Formula & Symmetry & Theory & Remark & Result \\
\hline
PtAl4Si & P4/mmm & HSE06 & - & unit cell volume (6 atoms) 104.3 Å³ \\
PrNi5 & P6/mmm, No. 191 & r2SCAN+D3 & - & unit cell volume (Z = 1) 81.78 Å³ \\
SrSb2SnO6 & R3, No. 146 & MACE-MPA-0 (machine-learned potential) & - & unit cell volume (hexagonal axes) 544.4 Å³; number of formula units Z 3 \\
Y2TiO3(O2)2 & P2_12_12_1, No. 19 & r2SCAN+rVV10 & - & unit cell volume 472.0 Å³; number of formula units Z 4 \\
CdAtCl & C2, No. 5 & HSE06 & - & unit cell volume (Z = 4) 520.6 Å³ \\
WTc2Si & Fm-3m, No. 225 & r2SCAN & - & unit cell volume 223.7 Å³; number of atoms in the cell 16 \\
Ba3MgTe4 & P-42_1c, No. 114 & r2SCAN & - & unit cell volume 605.8 Å³; number of atoms in the cell 16 \\
VTe2 & P-3m1 & LDA & doubtful & unit cell volume 68.72 Å³; number of atoms in the cell 3 \\
BaRh2 & Fd-3m, No. 227 & LDA & - & unit cell volume 463.7 Å³; number of formula units Z 8 \\
Ti5Al2C3 MAX phase & - & HSE06 & - & unit cell volume (hexagonal axes) 389.4 Å³; number of formula units Z 3 \\
Ga4B3P7 & Cm, No. 8 & LDA & - & unit cell volume 444.3 Å³; number of atoms in the cell 28; volume per atom 15.87 Å³ \\
Cu2GeS3 & Cm, No. 8 & r2SCAN & - & unit cell volume 219.5 Å³; number of formula units Z 2 \\
LiEu2Pd4Si3 & P-4m2, No. 115 & r2SCAN & - & unit cell volume (10 atoms) 179.6 Å³ \\
fluorite-type CuAl2 & - & r2SCAN & - & unit cell volume (Z = 4) 188.6 Å³; volume per atom 15.72 Å³ \\
La6OsBi2 & P-62m, No. 189 & r2SCAN+rVV10 & - & unit cell volume (Z = 1) 287.7 Å³ \\
SrCaGe3 & Cmcm, No. 63 & r2SCAN & - & unit cell volume (Z = 4) 510.6 Å³; volume per atom 25.53 Å³ \\